Computed values

We ran r2SCAN+rVV10 on ThSn2Se4 (I-42d) and found that its unit-cell volume is 730.5 Å³ and its number of formula units Z is 4.
When Pb₂IrBiO₆ (R3̄) is calculated with HSEsol, the unit-cell volume (hexagonal axes, 30 atoms) is 418.8 Å³.
When AuAlF₄ (Cmmm) is calculated with DFT (PBEsol), the unit-cell volume (Z = 2) is 170.4 Å³.
We ran r2SCAN meta-GGA on MnFeNiGa (F4̄3m) and found that its unit-cell volume (Z = 4) is 187.0 Å³ and its volume per atom is 11.68 Å³.
When hcp Nb is calculated with PET-MAD-S 1.6 (machine-learned potential), the unit-cell volume is 37.31 Å³ and the number of atoms in the cell is 2.
We ran DFT (PBEsol) on Cu₄OS (P4̄3m) and found that its unit-cell volume is 93.17 Å³, its number of atoms in the cell is 6 and its volume per atom is 15.53 Å³.
When KCN (Pmmn) is calculated with r2SCAN meta-GGA, the unit-cell volume (Z = 2) is 135.4 Å³.
When LaPdZnGe₂ (I4̄m2) is calculated with SevenNet-l3i5 (machine-learned potential), the unit-cell volume is 196.6 Å³ and the number of atoms in the cell is 10.
When SrZn2BeO4 (I-42m) is calculated with r2SCAN meta-GGA, the unit-cell volume (Z = 2) is 179.2 Å³.
When TaPt₄ (I4/m) is calculated with r2SCAN+rVV10, the unit-cell volume (Z = 2) is 154.2 Å³.
When Th₃Pt₃Sb₄ (I4̄3d) is calculated with DFT (PBE), the unit-cell volume (40 atoms) is 986.0 Å³.
When Ti₂Pd₃Au₄ (C2/m) is calculated with DFT-LDA, the unit-cell volume is 273.3 Å³ and the number of atoms in the cell is 18.